vdW-DF-cx gives Si2O3Cl2 (P321) a mass per unit volume of 1.75 g/cm^3 and an energy above the convex hull of competing phases of 29 meV atom⁻¹.